Simulation summary

Formula	Space group	Theory	Result
Zr2IrPd	P21/m	DFT-r2SCAN	unit-cell volume (Z = 2) 149.4 Å³; volume per atom 18.68 Å³
YCu2Sn2	P4/nmm	DFT-r2SCAN	volume of the conventional unit cell (10 atoms) 202.4 Å³; volume per atom 20.24 Å³
Ag2GeTe3	Imm2	DFT-r2SCAN	cell volume (12 atoms) 376.6 Å³
YRuSi	P4/nmm	PET-OMAD-S (machine-learned potential)	unit cell volume 112.1 Å³; number of atoms in the cell 6
Cd3ZnSTe3	Amm2, #38	PBEsol+U	unit cell volume 478.0 Å³; number of formula units Z 2
C2F6Hg2O6S2	P-1, #2	DFT (LDA)	cell volume V (18 atoms) 243.5 Å³
Y2CuGa	P4/mmm, #123	DFT-PBEsol	unit cell volume (4 atoms) 84.34 Å³
InGa2Al2As5	Imm2	DFT (LDA)	unit cell volume 464.6 Å³; number of atoms in the cell 20; volume per atom 23.23 Å³
RbGeF3	R3c, #161	DFT-r2SCAN	unit cell volume (hexagonal axes, Z = 6) 605.4 Å³; volume per atom 20.18 Å³
MgZn2O3	P-3m1, #164	r2SCAN+rVV10	cell volume V (6 atoms) 57.17 Å³
Ca2TeF2	Fmmm, #69	PET-MAD-S 1.6+D3(BJ) (machine-learned potential)	cell volume V (20 atoms) 385.4 Å³
SrLa2SnO6	R-3, #148	DFT-HSE06	volume of the conventional unit cell (hexagonal axes, Z = 3) 471.1 Å³
BaZrO3	R-3, #148	MACE-MPA-0 (machine-learned potential)	unit cell volume (hexagonal axes) 510.0 Å³; number of atoms in the cell 30
SrCdAgSn2	I-4m2, #119	PBEsol+D3(BJ)	cell volume V (Z = 2) 247.0 Å³; volume per atom 24.70 Å³
CaAlSiN3	Cc, #9	LAK	cell volume V (Z = 4) 282.2 Å³
TiGeO4	C2/m, #12	DFT-PBEsol	cell volume V 262.4 Å³; number of atoms in the cell 24
La2YS4	I-42d	DFT-r2SCAN	unit cell volume 640.1 Å³; number of atoms in the cell 28
ZrWCr	Imma, #74	DFT-r2SCAN	unit cell volume (Z = 4) 205.6 Å³; volume per atom 17.13 Å³
BaSiTe3	P-1, #2	DFT-r2SCAN	unit cell volume (10 atoms) 375.0 Å³
SnMoO2	C2/m, #12	DFT-r2SCAN	unit cell volume 117.2 Å³; number of formula units Z 2
BaCuTeF	P21/m, #11	DFT-r2SCAN	volume of the unit cell (8 atoms) 184.1 Å³
Sc7InN8	Cmmm, #65	PET-OMat-S (machine-learned potential)	conventional cell volume (32 atoms) 374.7 Å³
IrNi	I41/amd, #141	DFT (LDA)	unit cell volume 96.52 Å³; number of atoms in the cell 8; volume per atom 12.07 Å³
ThCr2Si2-type LaNi2As2	-	DFT-r2SCAN	unit cell volume (Z = 2) 173.4 Å³